First-principles data

TiNi4As2 (P4_2/mnm, no. 136) by DFT-r2SCAN => net magnetic moment 0.80 μB/formula unit
Fe2Co2PdPtNi2 (R3m) by r2SCAN+rVV10 (remark: another spin order may be lower) => net moment 11.60 μB/formula unit
Sc4In3Al (P4/mmm, no. 123) by DFT (LDA) => total spin moment per formula unit 0.00 μB
Sr5Mn5Zn4Ge10 (I-4, no. 82) by DFT-r2SCAN => magnetic moment 20.71 μB per formula unit
Nb2Mo3O14 (Pm, no. 6) by DFT-r2SCAN => magnetic moment 0.00 μB per formula unit
MnSiF6 (P6_3/m, no. 176) by r2SCAN+U => total spin moment 0.00 μB per formula unit
KHg2-type SrAl2 by DFT-r2SCAN => total magnetic moment 0.00 μB per formula unit
Re4P (P6_3/mmc, no. 194) by DFT-PBE => total magnetic moment 0.00 μB per formula unit